{"compound": "C12H11Cl2HgNO3", "space_group": "P-1", "method": "r²SCAN+rVV10", "ΔE_hull [meV per atom]": 239, "E_coh [eV atom⁻¹]": 4.78, "calculated density [g/cc]": 2.54, "ΔH_f (incl. SOC) [eV atom⁻¹]": -0.282}
{"compound": "CsKCaI4", "space_group": "I4mm", "method": "r²SCAN+rVV10", "ΔE_hull [meV per atom]": 71, "E_coh [eV atom⁻¹]": 3.13, "calculated density [g/cc]": 3.56, "ΔH_f (incl. SOC) [eV atom⁻¹]": -1.725}